First-principles data

Compound  Space group  Method  Result
intermetallic TaNb2Ru  P4/mmm  r2SCAN meta-GGA  energy above hull 46 meV/atom; cohesive energy 7.01 eV/atom; states at Fermi level 0.43 per eV per atom; unenhanced Sommerfeld coefficient 4.08 mJ/(mol K²); density 11.52 g/cm³; formation energy with spin-orbit coupling -0.237 eV/atom
titanium platinum oxide Ti5Pt3O  P63/mcm  r2SCAN meta-GGA  energy above hull 0.0 meV/atom; cohesive energy 6.19 eV/atom; states at Fermi level 0.84 per eV per atom; unenhanced Sommerfeld coefficient 17.82 mJ/(mol K²); density 10.77 g/cm³; formation energy with spin-orbit coupling -1.386 eV/atom
intermetallic Rh4Zn2InGa  P4/mmm  r2SCAN meta-GGA  energy above hull 6 meV/atom; cohesive energy 4.33 eV/atom; states at Fermi level 0.29 per eV per atom; unenhanced Sommerfeld coefficient 5.52 mJ/(mol K²); density 10.68 g/cm³
intermetallic La2Cu4Ga3Sn  P-4m2  r2SCAN meta-GGA  energy above hull 33 meV/atom; cohesive energy 4.00 eV/atom; states at Fermi level 0.49 per eV per atom; unenhanced Sommerfeld coefficient 11.5 mJ/(mol K²); density 7.49 g/cm³; formation energy with spin-orbit coupling -0.477 eV/atom